According to DFT (r2SCAN), Na2Sn(C2O4)2 in C2/c has a magnetic moment per formula unit of 0.00 μB.